PBE run on Pd₆NpSr₂ (P3̄m1) finished: density = 9.60 g/cm³, energy above competing phases = 49 meV/atom, cohesive energy = 3.92 eV/atom, states at Fermi level = 1.09 per eV per atom
PBE run on ordered Mg₂Sn₀.₂₅Si₀.₇₅ (Pm3̄m) finished: volume = 22.6 Å³ per atom